{"formula": "monoclinic AgGeO(AsO4)", "sg": "C2/c, no. 15", "xc": "DFT (r2SCAN)", "electrons per atom (filled shells, Ag 4d)": 9.9, "band centre from the valence band top (filled shells, Ag 4d) [eV]": -1.17, "electrons per atom (filled shells, Ge 4s)": 0.6, "band centre from the valence band top (filled shells, Ge 4s) [eV]": -9.59, "electrons per atom (filled shells, Ge 4p)": 1.0, "band centre from the valence band top (filled shells, Ge 4p) [eV]": -6.66}
{"formula": "monoclinic HfO2", "sg": "P21/c", "case": "Ba on Hf's site next to S on O's site", "xc": "DFT (r2SCAN)", "remark": "Ba_Hf–S_O(+4) may not be converged; the host may rearrange around Ba_Hf(0)", "binding energy (positive if they attract) (Ba_Hf(0) + S_O(+4) → Ba_Hf–S_O(+4)) [eV]": 4.03}